the hexagonal YSi2(10-11)/trigonal SrMg2As2(0001) interface was studied in r²SCAN+rVV10, where its shortest interatomic distance across the interface equals 2.69 angstrom and its interface dipole equals 0.55 eV.
the hexagonal TaB2(10-12)/cubic BP(110) interface was studied in r²SCAN+rVV10, where its shortest interatomic distance across the interface equals 1.88 angstrom and its interface dipole equals -1.15 eV.